Simulation summary

* (10-10) KNaO2 surface (space group P6_3/mmc): r2SCAN surface energy σ 0.58 J/m^2
* (001) FeHfP surface (space group Pnma), Fe termination above P: r2SCAN surface energy σ 1.98 J/m^2
* Fe3Ir4 (space group I4/mmm), (105) surface: r2SCAN surface energy σ 2.57 J/m^2
* (001) Ba3CaMg surface (space group Cmcm), 9.3 Å thick: r2SCAN+SOC surface energy σ 0.35 J/m^2
* (001) As3Ge3K surface (space group Pnma): r2SCAN+rVV10 surface energy σ 0.36 J/m^2
* (110) LaMnO6Ti2 surface (space group P4_2/nmc): r2SCAN surface energy σ 1.33 J/m^2
* (001) Cu2F3NaS2Si surface (space group P-4): r2SCAN surface energy σ 0.05 J/m^2
* CuIn3Al8Sb12 (space group P1), (001) surface: r2SCAN+rVV10 surface energy σ 0.70 J/m^2
* (301) Ge2Sc3 surface (space group P4/mbm): r2SCAN surface energy σ 1.49 J/m^2
* (100) CoNi2W surface (space group I4/mmm), 3.5 Å thick: HSE03 (remark: doubtful: it includes the strain energy of another functional's geometry) surface energy σ 2.88 J/m^2
* parakeldyshite (Na2O7Si2Zr), (110)-oriented surface: r2SCAN surface energy σ 1.04 J/m^2
* (0001) epsilon-InNi surface, spin-restricted: r2SCAN surface energy σ 1.24 J/m^2
* Zn2Ge2AsP3 (space group C2), (11-1) surface: r2SCAN surface energy σ 0.83 J/m^2
* (0001) Be8Hf3Na4 surface (space group R-3m), another termination: r2SCAN+rVV10 surface energy σ 0.26 J/m^2
* (001) Ga4PdRu3 surface (space group Pmmm): r2SCAN surface energy σ 1.75 J/m^2
* (001) SbSiTa surface (space group P4/nmm): r2SCAN surface energy σ 0.83 J/m^2
* (0001) Pd2Y3 surface (space group R-3): r2SCAN+rVV10 surface energy σ 1.26 J/m^2
* (100) CoIrMgTa surface (space group F-43m), half a layer of CoIr termination above MgTa: r2SCAN surface energy σ 2.79 J/m^2
* YbNi2P2 (space group I4/mmm), (100) surface, 7.7 Å film: MACE-MPA-0 (machine-learned potential) surface energy σ 1.38 J/m^2
* Ba2LaTaO6 (space group C2/m), (111) surface: r2SCAN surface energy σ 0.91 J/m^2
* Sr2LuPaO6 (space group P21/c), (010) surface: r2SCAN surface energy σ 1.24 J/m^2
* Ba5Sb2O2 (space group Cc), (100) surface: r2SCAN (remark: may be polar) surface energy σ 0.40 J/m^2
* (20-21) Hf2InN surface (space group P6_3/mmc): r2SCAN surface energy σ 1.63 J/m^2
* (001) CaP7 surface (space group P2_1/c), CaP termination above 2 P: r2SCAN surface energy σ 0.73 J/m^2
* (100) AgBaFSe surface (space group P4/nmm), 6.5 Å thick: r2SCAN surface energy σ 0.66 J/m^2
* (110) KS2Sb surface (space group P2_1/c): r2SCAN+rVV10 surface energy σ 0.29 J/m^2
* (11-20) BiPSc2 surface (space group R3m), 7.4 Å thick: HSE06 (remark: doubtful: it includes the strain energy of another functional's geometry) surface energy σ 1.07 J/m^2
* (101) Pt2SbY5 surface (space group I4/mcm), half a layer of Y termination above Y and Pt: r2SCAN surface energy σ 1.14 J/m^2
* (010) RhZnZr surface (space group Cmcm): r2SCAN surface energy σ 1.73 J/m^2
* (0001) Mo2O8W surface (space group P-3m1): r2SCAN surface energy σ 0.18 J/m^2
* Cr (space group Im-3m), (100) surface: r2SCAN surface energy σ 2.42 J/m^2 [observed: Cr (Im-3m): mean surface energy = 2.3 J/m² (at the melting point)]
* (116) Hf4Ir3Mo surface (space group I4/mmm): r2SCAN surface energy σ 2.34 J/m^2